When ScTiNb (#129) is calculated with DFT (r2SCAN), the normalized volume derivative of the magnetic moment, (V/M)(dM/dV) is 2.12 and the bulk modulus is 86.7 GPa.

When Co2Pt2GeSi (#99) is calculated with DFT (r2SCAN), the normalized volume derivative of the magnetic moment, (V/M)(dM/dV) is 2.09 and the bulk modulus is 205 GPa.

We ran r²SCAN+rVV10 on Ta3VMoSe10 (R3m) and found that its normalized volume derivative of the magnetic moment, (V/M)(dM/dV) is 1.18 and its bulk modulus is 35.8 GPa.

We ran DFT (r2SCAN) on MnPd6Pt5 (#65) and found that its normalized volume derivative of the magnetic moment, (V/M)(dM/dV) is 0.81 and its bulk modulus is 211 GPa.

We ran DFT (r2SCAN) on LaNi3Pd2 (P6/mmm) and found that its normalized volume derivative of the magnetic moment, (V/M)(dM/dV) is 1.55 and its bulk modulus is 137 GPa.

When Ti2V2Mn (#139) is calculated with DFT (r2SCAN), the normalized volume derivative of the magnetic moment, (V/M)(dM/dV) is 3.64 and the bulk modulus is 107 GPa.

When Zr2MnAg (#123) is calculated with DFT (r2SCAN), the normalized volume derivative of the magnetic moment, (V/M)(dM/dV) is 1.11 and the bulk modulus is 94.4 GPa.

When Sc3Co2In (P4/mmm) is calculated with DFT (r2SCAN), the normalized volume derivative of the magnetic moment, (V/M)(dM/dV) is 1.16 and the bulk modulus is 89.1 GPa.

We ran DFT (r2SCAN) on AgCrTeF2 (#123) and found that its normalized volume derivative of the magnetic moment, (V/M)(dM/dV) is 0.33 and its bulk modulus is 61.6 GPa.

We ran DFT (r2SCAN) on CuAl2-type dimanganese boride and found that its normalized volume derivative of the magnetic moment, (V/M)(dM/dV) is 1.71 and its bulk modulus is 222 GPa.

When Ce2Rh2Ga (#2) is calculated with DFT (r2SCAN), the normalized volume derivative of the magnetic moment, (V/M)(dM/dV) is 9.78 and the bulk modulus is 85.8 GPa.

We ran r²SCAN+U on SrV6O11 (Cc) and found that its normalized volume derivative of the magnetic moment, (V/M)(dM/dV) is 0.23 and its bulk modulus is 191 GPa.

When VW3Se8 (#187) is calculated with r²SCAN+rVV10, the normalized volume derivative of the magnetic moment, (V/M)(dM/dV) is 0.51 and the bulk modulus is 34.9 GPa.

We ran DFT (r2SCAN) on ZrTi2PdO (#140) and found that its normalized volume derivative of the magnetic moment, (V/M)(dM/dV) is 3.04 and its bulk modulus is 172 GPa.

We ran DFT (r2SCAN) on CoNi2Sn4 (#166) and found that its normalized volume derivative of the magnetic moment, (V/M)(dM/dV) is 2.12 and its bulk modulus is 101 GPa.

When LaFeNiAs2 (I-4m2) is calculated with DFT (r2SCAN), the normalized volume derivative of the magnetic moment, (V/M)(dM/dV) is 0.79 and the bulk modulus is 90.5 GPa.

When Ag3RuO3F3 (R3) is calculated with DFT (r2SCAN), the normalized volume derivative of the magnetic moment, (V/M)(dM/dV) is -0.02 and the bulk modulus is 70.3 GPa.

When vanadium sesquisulfide (V2S3) (#2) is calculated with DFT (r2SCAN), the normalized volume derivative of the magnetic moment, (V/M)(dM/dV) is 0.85 and the bulk modulus is 72.4 GPa.

We ran DFT (r2SCAN) on PdPt4Cu (#123) and found that its normalized volume derivative of the magnetic moment, (V/M)(dM/dV) is 6.61 and its bulk modulus is 233 GPa.

When BFN (Ba2FeNbO6) (#164) is calculated with r²SCAN+U, the normalized volume derivative of the magnetic moment, (V/M)(dM/dV) is 0.04 and the bulk modulus is 143 GPa.